DFT results

compound & symmetry & functional & result \\
\hline
VTc2Si & Fm-3m & r²SCAN & cell volume 210.6 Å³; number of formula units Z 4; volume per atom 13.16 Å³ \\
K$_3$MoSe$_4$ & #217 & r²SCAN & cell volume (16 atoms) 508.4 Å³ \\